Computed values

1. Ti3VO8 (titanium vanadium oxide) in C222, -1.5% biaxial strain in the (100) plane: DFT (r2SCAN) (remark: doubtful: the cells may be in different spin or electronic states, so their differences needn't come from the stated change) shortest O–X distance (X in the first shell) 1.910 Å